LaAg2HgSi [I4mm] was studied in HISS, where its volume of the unit cell (10 atoms) equals 221.4 Å³.